DFT results

r2SCAN+rVV10 with HSE06 band edges run on Ba2OSe (Pmn21), N on Se's site finished: ZPL for capture of a valence-band hole (initial charge state -1) = 1.52 eV, E_rel (h⁺ capture at q = -1) = 0.80 eV, average phonon energy for hole capture in charge state -1 = 20 meV, classical energy barrier for hole capture by multiphonon emission at charge -1 = 0.16 eV, peak emission energy Eem for hole capture at charge -1 (if radiative) = 0.71 eV, emission linewidth at 300 K for hole capture by the -1 charge state = 0.49 eV
r2SCAN+rVV10 with HSE06 band edges run on Cd1 Mg2 Te3 (No. 9), vanadium incorporated on the magnesium sublattice, site at 0 0.08 0, multiplicity 4, Wyckoff letter a finished: ZPL (e⁻ capture at q = +1) = 1.56 eV, relaxation energy for electron capture in charge state +1 = 0.30 eV, mean phonon energy Eph for capture of an electron by the +1 charge state = 20 meV, lower-bound Huang-Rhys factor for capture of an electron by the defect with charge +1 = 15.1, classical nonradiative multiphonon (NMP) barrier for electron capture in charge state +1 = 1.31 eV, peak photon energy emitted if electron capture by the +1 charge state is radiative = 1.26 eV
r2SCAN with HSE06 band edges run on Ca1 Ge1 O5 Zr1 (No. 2), aluminum incorporated on the germanium sublattice finished: ZPL (e⁻ capture at q = 0) = 4.34 eV, relaxation energy for electron capture in charge state 0 = 1.52 eV, mean phonon energy Eph for capture of an electron by the 0 charge state = 56 meV, lower-bound Huang-Rhys factor for capture of an electron by the defect with charge 0 = 27.1, classical nonradiative multiphonon (NMP) barrier for electron capture in charge state 0 = 1.31 eV, peak photon energy emitted if electron capture by the 0 charge state is radiative = 2.82 eV
r2SCAN with HSE06 band edges run on double perovskite Ba₂InNbO₆, titanium incorporated on the niobium sublattice (remark: further charges may be stable) finished: ZPL (e⁻ capture at q = 0) = 4.17 eV, relaxation energy for electron capture in charge state 0 = 0.93 eV, mean phonon energy Eph for capture of an electron by the 0 charge state = 52 meV, lower-bound Huang-Rhys factor for capture of an electron by the defect with charge 0 = 17.7, classical nonradiative multiphonon (NMP) barrier for electron capture in charge state 0 = 2.83 eV, peak photon energy emitted if electron capture by the 0 charge state is radiative = 3.24 eV
r2SCAN with HSE06 band edges run on c-In₂O₃, iron incorporated on the indium sublattice, site at 0 0 0, multiplicity 8, Wyckoff letter a finished: ZPL (e⁻ capture at q = +1) = 1.30 eV, relaxation energy for electron capture in charge state +1 = 0.98 eV, mean phonon energy Eph for capture of an electron by the +1 charge state = 67 meV, lower-bound Huang-Rhys factor for capture of an electron by the defect with charge +1 = 14.5, classical nonradiative multiphonon (NMP) barrier for electron capture in charge state +1 = 0.03 eV
r2SCAN+rVV10 with HSE06 band edges run on Rb2(OH)Br (P21/m), interstitial Br finished: ZPL (e⁻ capture at q = 0) = 3.21 eV, relaxation energy for electron capture in charge state 0 = 1.41 eV, mean phonon energy Eph for capture of an electron by the 0 charge state = 26 meV, classical nonradiative multiphonon (NMP) barrier for electron capture in charge state 0 = 0.57 eV, peak photon energy emitted if electron capture by the 0 charge state is radiative = 1.80 eV, PL band width W(300 K) for electron capture by the 0 state = 0.66 eV
HSE06 run on rhombohedral YOF (No. 166), nitrogen incorporated on the oxygen sublattice finished: ZPL (e⁻ capture at q = 0) = 4.13 eV, relaxation energy for electron capture in charge state 0 = 1.40 eV, mean phonon energy Eph for capture of an electron by the 0 charge state = 49 meV, lower-bound Huang-Rhys factor for capture of an electron by the defect with charge 0 = 28.5, classical nonradiative multiphonon (NMP) barrier for electron capture in charge state 0 = 1.34 eV, peak photon energy emitted if electron capture by the 0 charge state is radiative = 2.74 eV
r2SCAN with HSE06 band edges run on ordered Hg₀.₅Cd₀.₅O (No. 12), mercury vacancy (remark: The perfect crystal gains by a distortion that a defect or a carrier set off in another calculation, so it is probably unstable at 0 K, and these numbers are for the undistorted form) finished: ZPL (e⁻ capture at q = +2) = 1.42 eV
r2SCAN+rVV10 with HSE06 band edges run on Na3SiSe4 (P21/c), Si vacancy, site 4e at 0.11 0.22 0.03 (remark: further charges may be stable) finished: ZPL for capture of a valence-band hole (initial charge state -1) = 1.92 eV, E_rel (h⁺ capture at q = -1) = 0.81 eV, average phonon energy for hole capture in charge state -1 = 17 meV, HR factor S, lower limit (h⁺ capture, charge state -1) = 49.2, classical energy barrier for hole capture by multiphonon emission at charge -1 = 0.37 eV, peak emission energy Eem for hole capture at charge -1 (if radiative) = 1.10 eV
r2SCAN with HSE06 band edges run on BeAl2SiN4 (I-42m), Si vacancy finished: ZPL (e⁻ capture at q = +2) = 2.57 eV, relaxation energy for electron capture in charge state +2 = 0.91 eV, mean phonon energy Eph for capture of an electron by the +2 charge state = 66 meV, lower-bound Huang-Rhys factor for capture of an electron by the defect with charge +2 = 13.7, classical nonradiative multiphonon (NMP) barrier for electron capture in charge state +2 = 0.76 eV, peak photon energy emitted if electron capture by the +2 charge state is radiative = 1.66 eV
r2SCAN with HSE06 band edges run on B1 O3 P1 Sr3 (No. 194), phosphorus vacancy finished: ZPL (e⁻ capture at q = +2) = 1.94 eV, relaxation energy for electron capture in charge state +2 = 0.54 eV, mean phonon energy Eph for capture of an electron by the +2 charge state = 43 meV, lower-bound Huang-Rhys factor for capture of an electron by the defect with charge +2 = 12.6, classical nonradiative multiphonon (NMP) barrier for electron capture in charge state +2 = 0.91 eV, peak photon energy emitted if electron capture by the +2 charge state is radiative = 1.40 eV
r2SCAN with HSE06 band edges run on F10 K1 Y3 (No. 225), zirconium incorporated on the yttrium sublattice (remark: further charges may be stable) finished: ZPL for capture of a valence-band hole (initial charge state 0) = 7.11 eV, E_rel (h⁺ capture at q = 0) = 1.56 eV, average phonon energy for hole capture in charge state 0 = 54 meV, HR factor S, lower limit (h⁺ capture, charge state 0) = 28.9, classical energy barrier for hole capture by multiphonon emission at charge 0 = 4.94 eV, peak emission energy Eem for hole capture at charge 0 (if radiative) = 5.55 eV
r2SCAN with HSE06 band edges run on Ge2 O6 Ti1 (No. 15), aluminum incorporated on the germanium sublattice finished: ZPL (e⁻ capture at q = 0) = 3.50 eV, relaxation energy for electron capture in charge state 0 = 1.42 eV, mean phonon energy Eph for capture of an electron by the 0 charge state = 58 meV, lower-bound Huang-Rhys factor for capture of an electron by the defect with charge 0 = 24.5, classical nonradiative multiphonon (NMP) barrier for electron capture in charge state 0 = 0.77 eV, peak photon energy emitted if electron capture by the 0 charge state is radiative = 2.09 eV
DD-RSH-CAM run on beta-Si3N4 (P63/m), Ce on Si's site finished: ZPL for capture of a valence-band hole (initial charge state -1) = 3.72 eV, E_rel (h⁺ capture at q = -1) = 0.86 eV, average phonon energy for hole capture in charge state -1 = 104 meV, HR factor S, lower limit (h⁺ capture, charge state -1) = 8.3, classical energy barrier for hole capture by multiphonon emission at charge -1 = 2.39 eV, peak emission energy Eem for hole capture at charge -1 (if radiative) = 2.86 eV
r2SCAN with HSE06 band edges run on H5 Pd1 Rb3 (No. 127), hydrogen vacancy, at (0, 0, 0.5) on the 2b Wyckoff position (remark: further charges may be stable) finished: ZPL for capture of a valence-band hole (initial charge state 0) = 2.56 eV, E_rel (h⁺ capture at q = 0) = 0.60 eV, average phonon energy for hole capture in charge state 0 = 54 meV, HR factor S, lower limit (h⁺ capture, charge state 0) = 11.1, classical energy barrier for hole capture by multiphonon emission at charge 0 = 1.60 eV, peak emission energy Eem for hole capture at charge 0 (if radiative) = 1.96 eV
r2SCAN with HSE06 band edges run on Sc2W3O12 (Pbcn), O vacancy, site 8d at 0.24 0.32 0.49 finished: ZPL for capture of a valence-band hole (initial charge state +1) = 3.56 eV, E_rel (h⁺ capture at q = +1) = 1.58 eV, average phonon energy for hole capture in charge state +1 = 71 meV, classical energy barrier for hole capture by multiphonon emission at charge +1 = 0.61 eV, peak emission energy Eem for hole capture at charge +1 (if radiative) = 1.97 eV, emission linewidth at 300 K for hole capture by the +1 charge state = 0.84 eV
r2SCAN+rVV10 with HSE06 band edges run on Mg2Cd2TeSe3 (C2), Li on Cd's site (remark: further charges may be stable) finished: ZPL (e⁻ capture at q = 0) = 1.61 eV, relaxation energy for electron capture in charge state 0 = 0.54 eV, mean phonon energy Eph for capture of an electron by the 0 charge state = 24 meV, lower-bound Huang-Rhys factor for capture of an electron by the defect with charge 0 = 22.1, classical nonradiative multiphonon (NMP) barrier for electron capture in charge state 0 = 0.54 eV, peak photon energy emitted if electron capture by the 0 charge state is radiative = 1.08 eV
r2SCAN+rVV10 with HSE06 band edges run on Cl6 Pt1 Rb2 (No. 225), chlorine vacancy finished: ZPL (e⁻ capture at q = +1) = 2.06 eV, relaxation energy for electron capture in charge state +1 = 0.65 eV, mean phonon energy Eph for capture of an electron by the +1 charge state = 35 meV, lower-bound Huang-Rhys factor for capture of an electron by the defect with charge +1 = 18.7, classical nonradiative multiphonon (NMP) barrier for electron capture in charge state +1 = 0.78 eV, peak photon energy emitted if electron capture by the +1 charge state is radiative = 1.42 eV
r2SCAN+rVV10 with HSE06 band edges run on C₉H₂₁P (No. 2), nitrogen incorporated on the carbon sublattice, 2i position, fractional coordinates 0.22, 0.33, 0.44 finished: ZPL for capture of a valence-band hole (initial charge state -1) = 2.99 eV, E_rel (h⁺ capture at q = -1) = 1.07 eV, peak emission energy Eem for hole capture at charge -1 (if radiative) = 1.92 eV, emission linewidth at 300 K for hole capture by the -1 charge state = 0.67 eV
r2SCAN with HSE06 band edges run on orthorhombic ZnGeN2 (Pna21), N vacancy, site 4a at 0.1 0.14 0.39 (remark: further charges may be stable) finished: ZPL for capture of a valence-band hole (initial charge state 0) = 2.63 eV, E_rel (h⁺ capture at q = 0) = 0.55 eV, average phonon energy for hole capture in charge state 0 = 54 meV, HR factor S, lower limit (h⁺ capture, charge state 0) = 10.4, classical energy barrier for hole capture by multiphonon emission at charge 0 = 1.95 eV, peak emission energy Eem for hole capture at charge 0 (if radiative) = 2.08 eV
r2SCAN with HSE06 band edges run on Ca1 P2 Sr1 Zn1 (No. 36), phosphorus vacancy, site at 0 0.42 0.8, multiplicity 4, Wyckoff letter a (remark: further charges may be stable) finished: ZPL (e⁻ capture at q = +2) = 0.85 eV, relaxation energy for electron capture in charge state +2 = 0.61 eV, mean phonon energy Eph for capture of an electron by the +2 charge state = 12 meV, lower-bound Huang-Rhys factor for capture of an electron by the defect with charge +2 = 53.1, classical nonradiative multiphonon (NMP) barrier for electron capture in charge state +2 = 0.02 eV
r2SCAN with HSE06 band edges run on YSc3O6 (Ia-3), Y vacancy finished: ZPL (e⁻ capture at q = -2) = 3.66 eV, relaxation energy for electron capture in charge state -2 = 1.19 eV, mean phonon energy Eph for capture of an electron by the -2 charge state = 58 meV, lower-bound Huang-Rhys factor for capture of an electron by the defect with charge -2 = 20.5, classical nonradiative multiphonon (NMP) barrier for electron capture in charge state -2 = 1.27 eV, peak photon energy emitted if electron capture by the -2 charge state is radiative = 2.46 eV
r2SCAN+rVV10 with HSE06 band edges run on Bi1 F5 (No. 87), fluorine self-interstitial finished: ZPL (e⁻ capture at q = 0) = 1.76 eV, relaxation energy for electron capture in charge state 0 = 1.55 eV, mean phonon energy Eph for capture of an electron by the 0 charge state = 47 meV, lower-bound Huang-Rhys factor for capture of an electron by the defect with charge 0 = 33.1, classical nonradiative multiphonon (NMP) barrier for electron capture in charge state 0 = 0.01 eV
r2SCAN with HSE06 band edges run on pectolite (NaCa₂Si₃O₈(OH)), silicon vacancy, 2i position, fractional coordinates 0.15, 0.55, 0.78 finished: ZPL (e⁻ capture at q = -1) = 3.71 eV, relaxation energy for electron capture in charge state -1 = 2.43 eV, peak photon energy emitted if electron capture by the -1 charge state is radiative = 1.28 eV, PL band width W(300 K) for electron capture by the -1 state = 1.02 eV